Simulation summary

KCrSe$_{2}$ [R3m] by LDA → magnetic moment 3.00 μB/formula unit
Li3Fe3Mo2O12 [I-4m2] by r2SCAN+U (remark: the magnetic order is undecided) → magnetic moment per formula unit 4.79 μB
CsRb2V2F9 [P63/mmc] by r2SCAN (remark: another spin order may be lower) → net magnetisation 4.00 μB per formula unit
green phase BaY$_{2}$CuO$_{5}$ by r2SCAN+D4 (remark: in its own antiferromagnetic order) → magnetic moment 0.00 μB per formula unit
tetragonal IrPtRu2Ni4Si4 [I4mm] by r2SCAN (remark: another spin order may be lower) → total magnetic moment 2.85 μB/formula unit
NiCrF5 [C2/c] by AK13 (remark: other calculations of this phase find no net moment) → total spin moment per formula unit 5.00 μB
Ti$_{3}$Co$_{2}$Cu [P4/mmm] by r2SCAN → net magnetic moment 0.93 μB per formula unit
Ag$_{2}$Hg$_{3}$CdGa$_{2}$S$_{8}$ [P1] by HSE06 → total spin moment per formula unit 0.00 μB
EuPdTeO$_{6}$ [P312] by r2SCAN → magnetic moment per formula unit 7.00 μB
Ca$_{2}$MnScO$_{6}$ [P2$_{1}$/c] by r2SCAN+U → magnetic moment 2.0 μB/formula unit
Ta3N4 [I-43d] by PBE → magnetic moment 0.00 μB/formula unit
LuInAl$_{2}$ [P4/mmm] by PBE → total magnetic moment per formula unit 0.00 μB